DFT results

r²SCAN shifted to the HSE06 gap gives CsV2O4(IO3)3 (space group Ima2) a real part of the refractive index for E ∥ a at 589 nm of 2.56, a refractive index nb at 589 nm of 2.15 and a refractive index n in the crystallographic c direction at λ = 589 nm of 2.17.
r²SCAN shifted to the HSE06 gap gives KBiP2S6 (space group P21) a refractive index at 589 nm for light polarized at 22° to a of 2.59, a refractive index nb at 589 nm of 2.61 and a 589 nm refractive index for polarization 24° off the c-axis of 2.68.